First-principles data

Within r2SCAN+rVV10, cubic zinc(II) selenide is found to have a unit cell volume (Z = 4) of 179.4 Å³.
Within RPBE+D4+SOC, zinc-blende ZnS (F-43m, cubic) is found to have a unit cell volume (Z = 4) of 154.1 Å³.
MgLiCuSiSTe₃ (P1, triclinic) was studied in HSE, where its unit cell volume equals 209.6 Å³ and its number of formula units Z equals 1.
Fe₂Cu₃ (I4/mmm, tetragonal) was studied in MACE-MPA-0 (machine-learned potential), where its unit cell volume (Z = 2) equals 119.6 Å³.
Li2BiSeBr3 (R3m) was studied in optB86b-vdW, where its unit cell volume (hexagonal axes, 21 atoms) equals 583.6 Å³.
Within r2SCAN+D4, Y₃AlC₃ (Pmma, orthorhombic) is found to have a unit cell volume of 249.6 Å³ and a number of atoms in the cell of 14.
Within r2SCAN+rVV10, NiGa₂S₄ (nickel gallium sulfide) (P-3m1, trigonal) is found to have a unit cell volume (Z = 1) of 135.8 Å³ and a volume per atom of 19.40 Å³.
Ag₂Te (silver(I) telluride) (P-3m1, trigonal) was studied in rev-vdW-DF2, where its unit cell volume equals 68.97 Å³ and its number of formula units Z equals 1.
Within DFT-LDA, chalcopyrite silver gallium diselenide is found to have a unit cell volume of 375.6 Å³ and a number of atoms in the cell of 16.
Within PBEsol+U, MgHg₅Se₄Te₂ (P3m1, trigonal) is found to have a unit cell volume (12 atoms) of 365.4 Å³.
Pd₂AgGe₄ (R-3m, rhombohedral) was studied in r²SCAN, where its unit cell volume (hexagonal axes, 21 atoms) equals 384.3 Å³.
Within r²SCAN, NbCu₄ (Immm, orthorhombic) is found to have a unit cell volume of 127.9 Å³, a number of atoms in the cell of 10 and a volume per atom of 12.79 Å³.
Na₂H₄AlO₄Cl (P4/nmm, tetragonal) was studied in MACE-MPA-0+D3(BJ) (machine-learned potential), where its unit cell volume (24 atoms) equals 282.9 Å³ and its volume per atom equals 11.79 Å³.
Ba2Al (C2/m) was studied in r²SCAN, where its unit cell volume equals 593.8 Å³ and its number of atoms in the cell equals 12.
Within GGA-PBEsol, InAlGa₂S₆ (Cm, monoclinic) is found to have a unit cell volume of 399.0 Å³ and a number of formula units Z of 2.
RhAl (rhodium aluminide) (R-3m, rhombohedral) was studied in PET-OMAD-S (machine-learned potential), where its unit cell volume (hexagonal axes, Z = 3) equals 78.57 Å³.
Within TPSS, Cs2CaV4O12 (P4/mmm) is found to have a unit cell volume (19 atoms) of 345.9 Å³ and a volume per atom of 18.21 Å³.
NaPrPb (P6₃/mmc, hexagonal) was studied in r²SCAN, where its unit cell volume (Z = 2) equals 180.8 Å³.
Within GGA-PBEsol, CdMgSSe (Pm) is found to have a unit cell volume (8 atoms) of 202.4 Å³.
PbMn₂STe₂ (Imm2, orthorhombic) was studied in GGA-PBEsol (remark: not the ground state), where its unit cell volume equals 369.9 Å³, its number of formula units Z equals 2 and its volume per atom equals 30.83 Å³.
Mo₇Ag (P4/mmm, tetragonal) was studied in r²SCAN, where its unit cell volume (8 atoms) equals 126.7 Å³.
Within optB86b-vdW, TiCo₂Al₂ (I4/mmm, tetragonal) is found to have a unit cell volume of 131.6 Å³, a number of atoms in the cell of 10 and a volume per atom of 13.16 Å³.
Ni2B (I4/mcm) was studied in GGA-PBEsol, where its unit cell volume (12 atoms) equals 102.0 Å³ and its volume per atom equals 8.500 Å³.
Zn₃CdS₂Se₂ (Cm, monoclinic) was studied in PET-OMat-S (machine-learned potential), where its unit cell volume equals 373.7 Å³, its number of formula units Z equals 2 and its volume per atom equals 23.35 Å³.
CsK₂Ag₃C₆ (C2/m, monoclinic) was studied in MACE-MPA-0 (machine-learned potential), where its unit cell volume equals 643.4 Å³ and its number of formula units Z equals 2.
Within r²SCAN, Nb₂BeSi (Amm2, orthorhombic) is found to have a unit cell volume of 113.8 Å³ and a number of atoms in the cell of 8.
CaPbSO₆ (P312, trigonal) was studied in GGA-PBEsol, where its unit cell volume equals 111.3 Å³ and its number of atoms in the cell equals 9.
Within r²SCAN, LiYPb (P6₃mc, hexagonal) is found to have a unit cell volume of 143.3 Å³ and a number of formula units Z of 2.
Within GGA-PBEsol, K3Au2F9 (C2/m) is found to have a unit cell volume (Z = 2) of 514.4 Å³.
LaGaO₃ (lanthanum gallate) (Imma, orthorhombic) was studied in r²SCAN, where its unit cell volume equals 235.8 Å³ and its number of atoms in the cell equals 20.
ordered Mo₀.₅W₀.₅O₃ (P4mm, tetragonal) was studied in GGA-PBE, where its unit cell volume equals 115.5 Å³, its number of atoms in the cell equals 8 and its volume per atom equals 14.44 Å³.
Within PBE0, SrTiF₆ (strontium hexafluorotitanate) (Fm-3m, cubic) is found to have a unit cell volume (Z = 4) of 630.7 Å³.